DFT results

r2SCAN meta-GGA run on HfBi (Cmcm) finished: density = 13.06 g/cm³, energy above competing phases = -10 meV/atom, cohesive energy = 4.57 eV/atom, states at Fermi level = 0.49 per eV per atom
r2SCAN meta-GGA run on mercury(II) sulfide (R3m) finished: density = 7.376 g/cm³, mean distance to the nearest neighbour = 2.570 Å, lattice constant a = 4.201 Å, lattice constant c = 51.41 Å, mean distance from the Hg site to its 4 nearest neighbours = 2.572 Å; vs measured: HgS (α (cinnabar), P3121): density 8.187 g/cm³
r2SCAN meta-GGA run on KNaSi2O5 (P21/c) finished: highest polar longitudinal frequency = 1163 cm-1
r2SCAN+rVV10 shifted to the HSE06 gap run on C2H5N4Cl (P21) finished: refractive index at 589 nm (at 38° from c) = 1.57, refractive index at 589 nm (along b) = 1.75, refractive index at 589 nm (at 39° from a) = 1.78
r2SCAN, against HSE06's band edges run on In3AlP4 (P-43m), Hg on In's site finished: defect's acceptor level, above the valence-band top = 0.23 eV, defect's deepest level, from the nearer band edge = 0.23 eV
GGA-PBEsol run on Ru2Ni6Si3Ge (Pm) finished: density of states within about 0.4 eV of the Fermi level = 0.607 states/eV per atom
r2SCAN+rVV10 with HSE06 band edges run on CdS(110) (F-43m)/SrHfO3(001) (Pnma) heterostructure finished: valence offset (film less substrate) = 1.28 eV, conduction offset (film less substrate) = -2.35 eV
r2SCAN with HSE06 band edges run on K2NiF4-type dicalcium germanate (I4/mmm), Ge_i, in the growth that favours it most finished: formation energy with Fermi level at valence band top (charge +4) = -4.83 eV, formation energy with Fermi level at valence band top (charge +3) = -1.87 eV, formation energy with Fermi level at valence band top (charge +2) = -0.04 eV, formation energy with Fermi level at valence band top (charge 0) = 6.55 eV, formation energy with Fermi level at valence band top (charge -1) = 10.12 eV
r2SCAN meta-GGA run on Ca2TiO4 (Pnma), at 300 K finished: frequency below which heat is carried in 100 nm grains (50%) = 91 cm-1, frequency below which heat is carried in 100 nm grains (90%) = 199 cm-1
r2SCAN meta-GGA run on Rh7Si2Sr3 (R-3m) finished: reflectance (450 nm) = 50 %, reflectance (550 nm) = 60 %, reflectance (633 nm) = 64 %, reflectance (650 nm) = 65 %
r2SCAN meta-GGA run on Cs2Mg3Te4 (Ibam) finished: shear modulus = 10 GPa, Young's modulus = 26 GPa
r2SCAN meta-GGA run on Ti3VN4 (Pm-3m) finished: rms displacement along one axis at 0 K (Ti) = 0.039 Å, rms displacement along one axis at 0 K (V) = 0.038 Å, rms displacement along one axis at 0 K (N) = 0.049 Å